According to r2SCAN+rVV10, Sn(100) on CaMoO$_{4}$(001) has an equilibrium interface separation d$_{eq}$ of 2.80 Å.
At the r2SCAN+rVV10 level, Ir(111) on SnO(001) shows an equilibrium interface separation d$_{eq}$ of 2.26 Å.
At the r2SCAN+rVV10 level, Ir(111) on Sr-ended SrSnO3(010) (orthorhombic perovskite structure) shows an equilibrium interface separation d$_{eq}$ of 2.47 Å.
According to r2SCAN+rVV10, Cr(110) on SnO$_{2}$(110) has an equilibrium interface separation d$_{eq}$ of 1.22 Å.